Compound  Space group  Functional  Result
ZnY2S  Cmcm, no. 63  DFT-r2SCAN  unit cell volume (16 atoms) 357.8 Å³; volume per atom 22.36 Å³
TaRuSr2O6  P4/mmm, no. 123  DFT-PBEsol  unit cell volume 125.8 Å³; number of atoms in the cell 10